| Formula | Space group | Theory | Remark | Result |
|---|---|---|---|---|
| BaCuOsO5 | #15 | r2SCAN+U | - | energy above hull 51 meV/atom; states at Fermi level 0.22 per eV per atom; unenhanced Sommerfeld coefficient 4.08 mJ/(mol K²); density 7.13 g/cm³; formation energy with spin-orbit coupling -1.664 eV/atom |
| BaZrZnAs3 | P21/m | r2SCAN+rVV10 | - | energy above hull 92 meV/atom; cohesive energy 4.14 eV/atom; states at Fermi level 0.40 per eV per atom; unenhanced Sommerfeld coefficient 5.64 mJ/(mol K²); density 5.73 g/cm³ |
| RbZrP2Se7 | #5 | r2SCAN+rVV10 | - | energy above hull 74 meV/atom; cohesive energy 3.67 eV/atom; states at Fermi level 0.09 per eV per atom; unenhanced Sommerfeld coefficient 2.4 mJ/(mol K²); density 4.16 g/cm³ |
| a-Ge36As18Te46 | - | r2SCAN+rVV10 | a learned potential made the glass | vibrational entropy at 300 K 5.29 k_B per atom; zero-point energy 22.8 meV/atom |